DFT results

[r²SCAN+rVV10] 24R-silicon carbide: cell volume V (hexagonal axes) = 493.9 Å³, number of atoms in the cell = 48
[LDA] α-LiGaO2 (space group R-3m): cell volume (hexagonal axes) = 101.4 Å³, number of atoms in the cell = 12